| Crystal | Space group | Method | Electric field gradient Vzz at Bi [×10²¹ V/m²] | EFG asymmetry parameter η at the Bi site | Bi quadrupolar coupling constant CQ (absolute value) [MHz] | Position of the highest-frequency peak in the bismuth NQR spectrum [MHz] | Electric field gradient Vzz at O [×10²¹ V/m²] | EFG asymmetry parameter η at the O site |
|---|---|---|---|---|---|---|---|---|
| bismuthyl fluoride | P2₁/c | r²SCAN | -41.7 | 0.27 | 426 | 70.5 | -6.35 | 0.11 |